Simulation summary

| formula | symmetry | method | spin moment of iron [Bohr magnetons] |
|---|---|---|---|
| berthierite (FeSb2S4) | No. 62 | rVV10 | 0.00 |